## CsCl-type thallium bromide (Pm-3m, #221)
r2SCAN+rVV10 results
ΔHf: -0.95 eV/atom
measured: formation enthalpy = -173.2 kJ/mol (298.15 K)

## YBi₃Se₆ (R-3, #148)
r2SCAN+rVV10 results
ΔHf: -0.77 eV/atom

## La4CuAg (P4/mmm)
DFT (r2SCAN) results
electronic density of states at the Fermi level N(EF): 0.98 per eV per atom

## Sc₃MnPd₂ (Pmmm, #47)
DFT (r2SCAN) results
Bader partial charge averaged over Sc sites: 1.49 e
Bader partial charge averaged over Mn sites: -1.18 e
Bader partial charge averaged over Pd sites: -1.65 e